Computed values

When BaEuH$_2$I$_2$ (P4mm) is calculated with r²SCAN+rVV10, the electron effective mass is 0.47 electron masses.
We ran HSE12 on the MgZnSi$_2$O$_6$(110) surface (C2/c) (d$_{slab}$ = 12.9 Å) and found that its computed band gap is 5.63 eV.
When carbon disulfide (Cmce) (-2.4% (001) biaxial strain) is calculated with r²SCAN+D3(BJ), the onset of strong absorption (10 per μm) is 3.404 eV, the reflectance at 589 nm is 17.09 %, the refractive index at 589 nm is 2.409, the extinction coefficient at 589 nm is 0.000, the refractive index at 193 nm is 1.224 and the extinction coefficient at 193 nm is 0.053.
When Rb$_2$LaPuO$_6$ (Fm-3m) is calculated with DFT (r2SCAN), the energy above hull is 0.0 meV/atom, the cohesive energy is 5.26 eV/atom, the density is 6.31 g/cm³ and the formation energy with spin-orbit coupling is -2.757 eV/atom.
When V$_6$SnSi (Pm-3) is calculated with DFT (r2SCAN), the states at the Fermi level is 1.05 per eV per atom.
We ran DFT (LDA) on the Hf$_2$AsP(11-20) surface (P6$_3$/mmc) (d$_{slab}$ = 3.7 Å) (remark: doubtful: it includes the strain energy of another functional's geometry) and found that its surface energy is 1.62 J/m².
We ran DFT (r2SCAN) on ScZnGaSn (Pmmm) and found that its states at Fermi level with spin-orbit coupling is 0.41 per eV per atom.
When BaCu$_2$GeSeS$_3$ (P1) is calculated with HSE06 + SOC, the undoped Seebeck coefficient (900 K) is -187 μV/K.
We ran DFT (r2SCAN) on Rb$_3$CeAc$_3$O$_8$ (R-3m) and found that its mean Bader charge (Rb) is 0.82 e, its mean Bader charge (Ce) is 2.27 e, its mean Bader charge (Ac) is 2.19 e and its mean Bader charge (O) is -1.41 e.
When an Au-on-Ba antisite (Au$_{Ba}$) in BaAu$_2$O$_4$ (I4$_1$/a) is calculated with r²SCAN with HSE06 band edges (remark: further charges may be stable), the zero phonon line (hole capture at charge -1) is 1.56 eV, the relaxation energy (hole capture at charge -1) is 0.30 eV, the mean phonon energy (hole capture at charge -1) is 21 meV, the lower bound on the Huang Rhys factor (hole capture at charge -1) is 14.3, the classical barrier to nonradiative capture (hole capture at charge -1) is 1.35 eV and the emission peak if radiative (hole capture at charge -1) is 1.27 eV.
When Cd$_2$PtAg (Pmmm) (at the lattice parameters of Mg$_2$PtAg) is calculated with optB88-vdW, the density of states within about 0.2 eV of the Fermi level is 0.315 states/eV per atom and the mean Fermi velocity is 9.556 10⁵ m/s.
We ran r²SCAN+rVV10 on La6NiBi2 (P-62m) and found that its plasma frequency is 1.57 eV, its rms Fermi velocity is 2.07 ×10⁵ m/s, its resistivity times mean free path is 44.9 ×10⁻¹⁶ Ω m², its lowest plasma frequency is 1.39 eV, its highest plasma frequency is 1.88 eV and its resistivity times mean free path along best axis is 33.8 ×10⁻¹⁶ Ω m².
We ran hybrid DFT (HSE06) on YbBi$_2$S$_4$ (Pnma) and found that its computed least direct gap is 1.18 eV.
We ran hybrid DFT (HSE06) on a random alloy of Sc1.3In0.7Si2O7 (C2/m) and found that its computed band gap is 5.76 eV.
When V on Ga's site in Ga2Si2O7 (P21/c) is calculated with hybrid DFT (HSE06), the transition level above valence band (+2/+1) is 0.32 eV, the transition level below conduction band (+2/+1) is 5.51 eV, the transition level above valence band (+1/0) is 2.52 eV, the transition level below conduction band (+1/0) is 3.30 eV, the transition level above valence band (0/-1) is 5.11 eV and the transition level below conduction band (0/-1) is 0.71 eV.
We ran hybrid DFT (HSE06) on S incorporated on Ge or Si sites at the boundary between the Ge layer and the underlying Si(110) (1.59 x 10^14 cm^-2) and found that its energy relative to the main interface site (in place of Si, in the interior of Si) is 0.39 eV, its energy relative to the main interface site (in place of Ge, in the first atomic layer of Ge) is 0.00 eV, its energy relative to the main interface site (in place of Ge, in the second atomic layer of Ge) is 0.12 eV and its energy relative to the main interface site (in place of Ge, in the interior of Ge) is -0.01 eV.